| Formula | Space group | Method | Electronic permittivity | Refractive index | Birefringence | Reflectance below the gap | Electronic polarisability [Å³ per formula unit] |
|---|---|---|---|---|---|---|---|
| pentafluorophenylsilver (AgC6F5) | Cmcm | HSE06 | 2.89 | 1.70 | 0.304 | 0.067 | 13.9 |